Crystal	Symmetry	Theory	Remark	Magnetic moment [μB per formula unit]
FePtNi<sub>2</sub>B<sub>2</sub>	Fmm2, #42	r2SCAN	another spin order may be lower	2.72
Ca3Fe3SbSi2O14	P321	r2SCAN+U	-	5.00
Ba2FeMoO6	P4/mmm	r2SCAN	doubtful	4.0
Sr<sub>3</sub>Pt	P6<sub>3</sub>22, #182	r2SCAN	-	0.00
LiEu<sub>2</sub>MgH<sub>6</sub>	P4/mmm, #123	r2SCAN	-	14.95
LiMg<sub>2</sub>Ga<sub>3</sub>	P-3m1, #164	r2SCAN	-	0.00
RhGa3	Cmcm	r2SCAN	-	0.00
Rb<sub>3</sub>NaPa<sub>3</sub>Se<sub>8</sub>	R-3m, #166	r2SCAN+rVV10	-	3.0